Calculations on monoclinic Mg2ZnO3 (Cc, no. 9) with r2SCAN meta-GGA (remark: signs depend on the cell's orientation) yield a piezoelectric stress coefficient (e31) of 0.45 C/m², a piezoelectric stress coefficient (e32) of 0.45 C/m², a piezoelectric stress coefficient (e33) of -0.88 C/m² and a piezoelectric stress coefficient (e35) of 0.01 C/m². With r2SCAN+rVV10 and r2SCAN, we obtain for monoclinic Ga2Te5 (digallium pentatelluride) (Cc, no. 9) (remark: signs depend on the cell's orientation) a piezoelectric stress coefficient (e11) of 0.06 C/m², a piezoelectric stress coefficient (e12) of -0.01 C/m², a piezoelectric stress coefficient (e13) of -0.03 C/m², a piezoelectric stress coefficient (e15) of -1.22 C/m², a piezoelectric stress coefficient (e24) of -0.07 C/m² and a piezoelectric stress coefficient (e26) of 0.00 C/m². With r2SCAN meta-GGA, we obtain for monoclinic K2HAsO4·6H2O (Cc, no. 9) (remark: signs depend on the cell's orientation) a piezoelectric stress coefficient (e31) of -0.01 C/m², a piezoelectric stress coefficient (e32) of 0.10 C/m², a piezoelectric stress coefficient (e33) of -0.05 C/m² and a piezoelectric stress coefficient (e35) of 0.12 C/m². Calculations on BaSe2S (P-421m) with r2SCAN+rVV10 and r2SCAN (remark: signs depend on the cell's orientation) yield a piezoelectric stress coefficient (e14) of -0.30 C/m² and a piezoelectric stress coefficient (e36) of -0.35 C/m². Calculations on orthorhombic ZrSiTe4 (Cmc21, no. 36) with r2SCAN+rVV10 and r2SCAN (remark: signs depend on the cell's orientation) yield a piezoelectric stress coefficient (e15) of 0.10 C/m², a piezoelectric stress coefficient (e24) of 0.27 C/m², a piezoelectric stress coefficient (e31) of -0.10 C/m², a piezoelectric stress coefficient (e32) of 0.27 C/m² and a piezoelectric stress coefficient (e33) of 0.30 C/m². With r2SCAN+rVV10 and r2SCAN, we obtain for HgCd3Te4 (P-4m2) (remark: signs depend on the cell's orientation) a piezoelectric stress coefficient (e15) of -0.10 C/m² and a piezoelectric stress coefficient (e31) of -0.09 C/m². With r2SCAN and HSE06, we obtain for triclinic Gd5Y11O24 (P1, no. 1) (remark: signs depend on the cell's orientation) a piezoelectric stress coefficient (e21) of -0.02 C/m², a piezoelectric stress coefficient (e22) of -0.04 C/m², a piezoelectric stress coefficient (e23) of -0.02 C/m², a piezoelectric stress coefficient (e24) of 0.00 C/m², a piezoelectric stress coefficient (e25) of 0.00 C/m² and a piezoelectric stress coefficient (e26) of 0.01 C/m². With r2SCAN meta-GGA, we obtain for monoclinic K2NdP5O15 (Cc, no. 9) (remark: signs depend on the cell's orientation) a piezoelectric stress coefficient (e11) of -0.22 C/m², a piezoelectric stress coefficient (e12) of 0.05 C/m², a piezoelectric stress coefficient (e13) of 0.13 C/m², a piezoelectric stress coefficient (e15) of -0.01 C/m², a piezoelectric stress coefficient (e24) of 0.04 C/m² and a piezoelectric stress coefficient (e26) of 0.11 C/m².